Calculated properties

## RbCd5 [P6/mmm]
PET-MAD-S 1.6 (machine-learned potential) results
volume of the conventional unit cell: 161.6 Å³
number of atoms in the cell: 6

## CoPtNi2N [P4/mmm]
LDA results
remark: not the ground state
volume of the conventional unit cell: 51.37 Å³
number of atoms in the cell: 5
volume per atom: 10.27 Å³

## Ti5Pd [Cmmm]
LDA results
volume of the conventional unit cell (12 atoms): 186.1 Å³

## Ag2Au2SnSb [P4mm]
HISS+SOC results
volume of the conventional unit cell (6 atoms): 121.9 Å³

## V8BC13H13Se16 [P3]
r2SCAN results
volume of the conventional unit cell: 727.8 Å³
number of formula units Z: 1
volume per atom: 14.27 Å³

## PtNiSi [F-43m]
SevenNet-l3i5 (machine-learned potential) results
volume of the conventional unit cell (Z = 4): 169.6 Å³
volume per atom: 14.14 Å³

## LaAlN2 [P2_12_12_1]
r2SCAN results
volume of the conventional unit cell (Z = 4): 235.5 Å³

## Zn4P2S [P4/mmm]
MACE-MPA-0 (machine-learned potential) results
volume of the conventional unit cell (7 atoms): 127.6 Å³
volume per atom: 18.23 Å³

## Ag2NiSn [Pmn2_1]
PBEsol results
volume of the conventional unit cell (8 atoms): 128.9 Å³
volume per atom: 16.11 Å³

## Ga3Bi5 [R3m]
r²SCAN+rVV10 results
volume of the conventional unit cell (hexagonal axes): 784.6 Å³
number of atoms in the cell: 24

## TaNbCN [Pmm2]
rVV10 results
volume of the conventional unit cell (Z = 2): 91.92 Å³

## L12 Ni3Pd
HSE06 results
volume of the conventional unit cell: 50.87 Å³
number of atoms in the cell: 4

## Li5N [Pmmm]
r2SCAN results
volume of the conventional unit cell: 1040 Å³
number of formula units Z: 12

## Li2Nb3O3 [C2/m]
r2SCAN results
volume of the conventional unit cell: 762.9 Å³
number of formula units Z: 8
volume per atom: 11.92 Å³

## Y2AgAu [P4/mmm]
r2SCAN results
volume of the conventional unit cell: 93.68 Å³
number of atoms in the cell: 4

## face-centered cubic nickel
LDA results
volume of the conventional unit cell (4 atoms): 40.21 Å³

## CdMg2Sn [F-43m]
PET-OMat-S (machine-learned potential) results
volume of the conventional unit cell: 380.9 Å³
number of formula units Z: 4

## Ca8La8Co7CrNb8O48 [P1]
r²SCAN+U results
volume of the conventional unit cell (80 atoms): 995.2 Å³
volume per atom: 12.44 Å³

## MnNi6Al [P4/mmm]
PBE results
volume of the conventional unit cell: 90.60 Å³
number of formula units Z: 1

## NbVRuC [P-6m2]
r²SCAN+SOC results
volume of the conventional unit cell: 100.6 Å³
number of atoms in the cell: 8
volume per atom: 12.57 Å³

## VNb [Imma]
r2SCAN results
volume of the conventional unit cell: 125.5 Å³
number of atoms in the cell: 8
volume per atom: 15.69 Å³

## low quartz (silica)
PET-OMAD-S+D3(BJ) (machine-learned potential) results
volume of the conventional unit cell (Z = 3): 111.1 Å³

## YSc3Sb3Te [Amm2]
PET-OMat-S (machine-learned potential) results
volume of the conventional unit cell (16 atoms): 426.2 Å³

## Tl3TaTe4 [Pnma]
r²SCAN+rVV10 results
volume of the conventional unit cell: 1182 Å³
number of atoms in the cell: 32